r2SCAN predicts that ThCr2Si2-type ScCo$_2$Si$_2$ has a rms displacement along one axis at 298 K (Sc) of 0.076 Å, a rms displacement along one axis at 298 K (Co) of 0.060 Å and a rms displacement along one axis at 298 K (Si) of 0.063 Å.
r2SCAN gives rhombohedral Ba$_3$(AsO$_4$)$_2$ (space group No. 166) a rms displacement along one axis at 298 K (Ba) of 0.098 Å, a rms displacement along one axis at 298 K (As) of 0.077 Å and a rms displacement along one axis at 298 K (O) of 0.118 Å.
r2SCAN+rVV10 gives 3R-ZrCl2 (space group R3m) a rms displacement along one axis at 298 K (Zr) of 0.077 Å and a rms displacement along one axis at 298 K (Cl) of 0.091 Å.
r2SCAN gives tetragonal EuFe$_2$As$_2$ (space group No. 139) a rms displacement along one axis at 298 K (Eu) of 0.109 Å, a rms displacement along one axis at 298 K (Fe) of 0.097 Å and a rms displacement along one axis at 298 K (As) of 0.096 Å.
r2SCAN+rVV10 predicts that chalcopyrite ZnSnAs$_2$ (space group No. 122) has a rms displacement along one axis at 298 K (Zn) of 0.113 Å, a rms displacement along one axis at 298 K (Sn) of 0.098 Å and a rms displacement along one axis at 298 K (As) of 0.097 Å.
r2SCAN predicts that monoclinic Ta$_{12}$O$_{29}$ (space group No. 12) has a rms displacement along one axis at 298 K (Ta) of 0.059 Å and a rms displacement along one axis at 298 K (O) of 0.087 Å.
r2SCAN gives CdSiP$_2$ chalcopyrite a rms displacement along one axis at 298 K (Cd) of 0.108 Å, a rms displacement along one axis at 298 K (Si) of 0.081 Å and a rms displacement along one axis at 298 K (P) of 0.086 Å.
r2SCAN+rVV10 predicts that Cs2P2S6 (space group Immm) has a rms displacement along one axis at 298 K (Cs) of 0.165 Å, a rms displacement along one axis at 298 K (P) of 0.148 Å and a rms displacement along one axis at 298 K (S) of 0.166 Å.
r2SCAN predicts that MgMnMo2N4 (space group P2/c) has a rms displacement along one axis at 298 K (Mg) of 0.062 Å, a rms displacement along one axis at 298 K (Mn) of 0.076 Å, a rms displacement along one axis at 298 K (Mo) of 0.041 Å and a rms displacement along one axis at 298 K (N) of 0.058 Å.
r2SCAN gives hexagonal Sm$_3$NiGaS$_7$ (space group No. 173) a rms displacement along one axis at 298 K (Sm) of 0.091 Å, a rms displacement along one axis at 298 K (Ni) of 0.093 Å, a rms displacement along one axis at 298 K (Ga) of 0.089 Å and a rms displacement along one axis at 298 K (S) of 0.091 Å.
r2SCAN predicts that M-type LuTaO$_4$ has a rms displacement along one axis at 298 K (Lu) of 0.063 Å, a rms displacement along one axis at 298 K (Ta) of 0.057 Å and a rms displacement along one axis at 298 K (O) of 0.076 Å.
r2SCAN predicts that rock-salt TmN has a rms displacement along one axis at 298 K (Tm) of 0.056 Å and a rms displacement along one axis at 298 K (N) of 0.066 Å.